Crystal & Symmetry & Functional & Remark & Result \\
\hline
tetragonal Ag2AlBO4 & No. 82 & r2SCAN meta-GGA & - & volume of the conventional unit cell 173.8 Å³; number of atoms in the cell 16 \\
AgIn3 & Pmmn & PET-OMAD-S (machine-learned potential) & doubtful: it relaxed to a cell whose proportions differ from the given one's by over 8% & volume of the conventional unit cell 182.0 Å³; number of formula units Z 2 \\
VRuRhZn & F-43m & HSE06 hybrid DFT & - & volume of the conventional unit cell (Z = 4) 210.0 Å³ \\
Y6InBiO2 & Fm-3m & AM05 & - & volume of the conventional unit cell (Z = 4) 851.7 Å³ \\
Na2US3 & C2/m & r2SCAN meta-GGA & - & volume of the conventional unit cell 556.1 Å³; number of atoms in the cell 24; volume per atom 23.17 Å³ \\
antifluorite Rb2O & Fm-3m & r2SCAN meta-GGA & - & volume of the conventional unit cell (Z = 4) 308.8 Å³; volume per atom 25.73 Å³ \\
tetragonal CaMgBi & No. 139 & DFT (PBEsol) & - & volume of the conventional unit cell (12 atoms) 330.6 Å³ \\
tetragonal Mn2CuAl3 & No. 123 & r2SCAN meta-GGA & - & volume of the conventional unit cell (6 atoms) 81.06 Å³; volume per atom 13.51 Å³ \\
rhombohedral SrNi2RuGa4 & No. 166 & r2SCAN meta-GGA & - & volume of the conventional unit cell (hexagonal axes, 24 atoms) 408.5 Å³; volume per atom 17.02 Å³ \\
triclinic TlBaScBr6 & No. 2 & r2SCAN+rVV10 & - & volume of the conventional unit cell 577.8 Å³; number of formula units Z 2 \\
orthorhombic Hf4Zr2InBi2 & No. 38 & r2SCAN meta-GGA & - & volume of the conventional unit cell 416.0 Å³; number of formula units Z 2 \\
cubic tripotassium orthovanadate & No. 198 & r2SCAN+rVV10 & - & volume of the conventional unit cell (Z = 4) 550.1 Å³ \\
C14H22Cu3O16S2 & P-1 & r2SCAN+rVV10 & - & volume of the conventional unit cell (Z = 1) 557.5 Å³ \\
ScInS2 & R-3m & PET-OMAD-S (machine-learned potential) & - & volume of the conventional unit cell (hexagonal axes) 258.8 Å³; number of atoms in the cell 12; volume per atom 21.57 Å³ \\
monoclinic ZrTa2C3 & No. 12 & vdW-DF-cx & - & volume of the conventional unit cell 277.5 Å³; number of formula units Z 4 \\
B19 MgCd & - & r2SCANh & - & volume of the conventional unit cell 83.68 Å³; number of formula units Z 2 \\
tetragonal V9Mn8Fe2 & No. 139 & r2SCAN meta-GGA & - & volume of the conventional unit cell (Z = 2) 495.1 Å³; volume per atom 13.03 Å³ \\
Cd3HgSe4 & R3m & DFT (PBEsol) & - & volume of the conventional unit cell (hexagonal axes) 679.4 Å³; number of formula units Z 3 \\
orthorhombic Mn3Co5 & No. 65 & r2SCAN meta-GGA & - & volume of the conventional unit cell 185.6 Å³; number of formula units Z 2 \\
monoclinic Sn2GeSiO8 & No. 6 & DFT (PBEsol) & - & volume of the conventional unit cell 124.5 Å³; number of formula units Z 1 \\
trigonal ZrMoSnS6 & No. 156 & rev-vdW-DF2 & - & volume of the conventional unit cell 187.6 Å³; number of atoms in the cell 9 \\
tetragonal SnPbTi2O6 & No. 99 & DFT (PBEsol) & - & volume of the conventional unit cell 130.1 Å³; number of atoms in the cell 10 \\
tetragonal germanium disulphide & No. 122 & PET-OMat-S (machine-learned potential) & - & volume of the conventional unit cell 306.8 Å³; number of formula units Z 4 \\
tetragonal B2CSe & No. 122 & MACE-MPA-0 (machine-learned potential) & - & volume of the conventional unit cell (Z = 4) 163.8 Å³ \\
Co2PtAl3 & P2/m & HSE06 hybrid DFT & - & volume of the conventional unit cell 73.60 Å³; number of formula units Z 1 \\
Ti2TaNb2Ru5 & R-3m & DFT (PBE) & - & volume of the conventional unit cell (hexagonal axes) 464.1 Å³; number of atoms in the cell 30 \\
triclinic MgFeV2O8 & No. 2 & r2SCAN+U & - & volume of the conventional unit cell 142.2 Å³; number of formula units Z 1; volume per atom 11.85 Å³ \\
tetragonal Ta2Au & No. 129 & DFT (PBEsol) & - & volume of the conventional unit cell (Z = 2) 104.1 Å³ \\
trigonal HfSnS2Se2 & No. 164 & rev-vdW-DF2 & - & volume of the conventional unit cell (Z = 1) 143.1 Å³; volume per atom 23.85 Å³ \\
cubic AgTlInAlF6 & No. 216 & LAK & - & volume of the conventional unit cell 626.3 Å³; number of formula units Z 4 \\
tetragonal hafnium(IV) oxide & - & SevenNet-l3i5 (machine-learned potential) & - & volume of the conventional unit cell 67.51 Å³; number of atoms in the cell 6 \\
rhombohedral C3A & No. 148 & r2SCAN+rVV10 & - & volume of the conventional unit cell (hexagonal axes, Z = 9) 1347 Å³ \\